{"formula": "Ni2Fr3O4", "sg": "P2_1/m", "xc": "r2SCAN+U", "net magnetic moment μ [μB per atom]": 0.1}
{"formula": "Mn2Cr6Ti", "sg": "C2/m", "xc": "r²SCAN", "net magnetic moment μ [μB per atom]": 0.0}